We ran MACE-MPA-0 (machine-learned potential) on Pb₃Si₅ in Amm2 and found that its unit-cell volume (Z = 2) is 441.5 Å³.